DFT results

[PET-OMat-S (machine-learned potential)] Mg2Zn3O5 (R3m): volume of the unit cell (hexagonal axes) = 370.4 Å³, number of formula units Z = 3
[PBEsol] LuOs₂Ge₂ (#139): volume of the unit cell = 171.7 Å³, number of atoms in the cell = 10
[r2SCAN] Sn2SiGeO8 (Imm2): volume of the unit cell (24 atoms) = 248.7 Å³, volume per atom = 10.36 Å³
[r2SCAN+rVV10] VCu2Bi (P42/mmc): volume of the unit cell (Z = 2) = 129.7 Å³